DFT results

N₂O₅Zr₄ in C2/m | PBEsol | volume of the conventional unit cell: 313.7 Å³ | number of formula units Z: 2
Mg2SiSn in I4/mmm | PET-MAD-S 1.6 (machine-learned potential) | volume of the unit cell: 161.1 Å³ | number of atoms in the cell: 8
CsRbK2Pt2Te4 in C2 | HSE06 | unit-cell volume: 707.2 Å³ | number of atoms in the cell: 20
Co₇Mn in P4/mmm | r2SCAN | volume of the conventional unit cell: 178.2 Å³ | number of atoms in the cell: 16
Co₃Lu₄ in I-43d | r2SCAN | volume of the conventional unit cell (Z = 4): 531.4 Å³
Mo₂NTa in P4/nmm | r2SCAN | cell volume V: 105.3 Å³ | number of formula units Z: 2 | volume per atom: 13.16 Å³
NaAsCO in R3m | SevenNet-l3i5 (machine-learned potential) | unit cell volume (hexagonal axes, 12 atoms): 392.9 Å³
S₄Sc₄Te₃ in C2/m | PBEsol | cell volume: 499.3 Å³ | number of atoms in the cell: 22 | volume per atom: 22.70 Å³
SrGeOSe2 in P212121 | PBEsol | unit cell volume (Z = 4): 481.5 Å³
Pb4SSe3 in Cmmm | r²SCAN+rVV10 | volume of the conventional unit cell: 453.2 Å³ | number of formula units Z: 2 | volume per atom: 28.32 Å³
Cu₄NiS₇Si₂ in C2 | r2SCAN | volume of the conventional unit cell: 485.3 Å³ | number of formula units Z: 2
Ag₆Au₂Li₃ in C2/m | PET-OMAD-S (machine-learned potential) | unit cell volume: 350.9 Å³ | number of formula units Z: 2 | volume per atom: 15.95 Å³
CdKSb in P4/nmm | HSEsol | cell volume V (Z = 2): 186.4 Å³
Ta2O5 in Pmmn | PET-OMAD-S (machine-learned potential) (remark: doubtful) | volume of the unit cell: 192.9 Å³ | number of formula units Z: 2
CsF₅H₄ in I4₁/a | r2SCAN | volume of the unit cell (Z = 4): 620.0 Å³
Be₂Ca₃Cu₂P₄ in P-3m1 | r2SCAN | unit cell volume (Z = 1): 192.7 Å³ | volume per atom: 17.51 Å³